Calculated properties

MnTeO4 in P2_1/c | HSE | calculated minimum direct energy gap: 1.51 eV | calculated energy gap including spin-orbit interaction: 1.52 eV
KBaHgAs in F-43m | r2SCAN shifted to the HSE06 gap + spin-orbit coupling | optical absorption coefficient for vertical transitions at a wavelength of 589 nm: 66 per μm | ideal solar conversion efficiency of a 0.5 micron thick PV cell without phonon-assisted absorption: 25.7 %
CdZnS2 in Pmc2_1 | r²SCAN | average linear thermal expansivity at T = 300 K: 6.3 10⁻⁶/K | average linear thermal expansion coefficient between 300 and 1000 K: 7.1 10⁻⁶/K | coefficient of thermal expansion at 300 K in the full quasiharmonic approximation: 6.5 10⁻⁶/K | Grüneisen parameter γ at 300 K: 0.75 | thermal pressure coefficient γ_V at 300 K: 1.3 MPa/K | volumetric expansion from zero-point vibrations relative to the static lattice: 0.48 % of volume
ZnTe, O migration by the interstitial mechanism, zinc-blende, charge 0 | RPA+ on r2SCAN's orbitals (remark: this method missed its lab check) | energy barrier for migration in three dimensions: 0.94 eV